compound; symmetry; functional; remark; formation enthalpy [eV/atom]; lab value
In₂Co₃Mg; No. 123; r²SCAN; -; 0.2; -
Ni₅Co₆Ir; No. 65; r²SCAN; -; 0.0; -
GaMgON; No. 29; r²SCAN; -; -1.7; -
ordered TaW₄.₅Mo₀.₅; No. 164; r2SCAN+D3(BJ)-ATM; -; -0.1; -
BiInS₂; No. 12; HSE06; doubtful: it includes the strain energy of another functional's geometry; -0.4; -
IrSc₂; No. 62; r²SCAN; -; -0.8; -
ZnPbK₂F₆; No. 225; GGA-PBEsol; -; -2.5; -
rhombohedral praseodymium aluminate; -; LAK; -; -3.5; -
MgCaC₃; No. 31; optB88-vdW; doubtful: it includes the strain energy of another functional's geometry; -0.2; -
ordered Sn₀.₂Ge₀.₄Si₀.₄; No. 160; HSE06; doubtful: it includes the strain energy of another functional's geometry; 0.1; -
CoPt₂W; No. 40; r2SCAN+rVV10; doubtful: it includes the strain energy of another functional's geometry; -0.1; -
GaCr₃C; No. 221; r²SCAN; -; 0.0; -
Ta₂InLuO₈; No. 8; SCAN+rVV10; doubtful: it includes the strain energy of another functional's geometry; -3.0; -
Lu2NiO4; P21/c; r2SCAN+U; -; -3.1; -
C₁₈H₁₂BrN₃O₃; No. 2; LDA; doubtful: it includes the strain energy of another functional's geometry; -0.2; -
As2Se3; P-31c; r2SCAN+rVV10; -; 0.0; As2Se3 (phase not stated): formation enthalpy = -24.5 kcal/mol, or -0.212 eV/atom (298 K)
PtPN; No. 198; GGA-PBEsol; -; -0.4; -
ordered BaMg₁.₅Zn₀.₅Ge₂; No. 115; r²SCAN; -; -0.5; -
Sr2Sn3O8; C2/m; GGA-PBEsol; -; -2.2; -
ordered Sr₂InHg₃Sn₁.₅Ge₂.₅; No. 42; GGA-PBEsol; -; -0.3; -
AlFeLi₂O₄; No. 10; r2SCAN+U; -; -2.5; -
Pt₈VTa; No. 65; r²SCAN; -; -0.4; -
ordered Hg₀.₂Mg₀.₈S₀.₆Se₀.₄; No. 44; GGA-PBEsol; -; -1.1; -
In4CrCl6; P4/mnc; r2SCAN+U+rVV10; -; -1.0; -